[MS1] Y2InAl [Amm2]: cell volume = 215.6 Å³, number of formula units Z = 2, volume per atom = 26.94 Å³
[DFT (r2SCAN)] Zr2VAl3 [P63/mmc]: unit cell volume = 215.0 Å³, number of formula units Z = 2
[DFT (r2SCAN)] trigonal Bi6Sc5IrTe6O36 [P321]: unit cell volume (Z = 1) = 726.3 Å³
[DFT (r2SCAN)] RuAl [P4/mmm]: conventional cell volume = 26.53 Å³, number of formula units Z = 1, volume per atom = 13.26 Å³
[revTPSS] tetragonal Na3MoO4Cl [P4/nmm]: cell volume (Z = 2) = 306.7 Å³, volume per atom = 17.04 Å³
[PET-OMat-S (machine-learned potential)] AlB2-type MoB2: cell volume V = 26.39 Å³, number of atoms in the cell = 3, volume per atom = 8.797 Å³
[HSEsol] triclinic La4RuBrCl3 [P-1]: conventional cell volume = 557.3 Å³, number of atoms in the cell = 18
[hybrid DFT (HSE06)] tetragonal Sr3Al2O6 [I4/mmm]: conventional cell volume = 282.6 Å³, number of formula units Z = 2
[DFT (r2SCAN)] Ti6CuP2 [P-62m]: unit-cell volume (9 atoms) = 134.6 Å³, volume per atom = 14.95 Å³
[PET-OMAD-S (machine-learned potential)] BaCaSTe [P21/m]: unit-cell volume (8 atoms) = 249.7 Å³, volume per atom = 31.22 Å³
[DFT (r2SCAN)] rhombohedral Al6SbAs5 [R3]: volume of the conventional unit cell (hexagonal axes) = 860.1 Å³, number of formula units Z = 3, volume per atom = 23.89 Å³
[DFT (r2SCAN)] rhombohedral Ti4SiN3 [R-3m]: unit cell volume (hexagonal axes, 48 atoms) = 522.2 Å³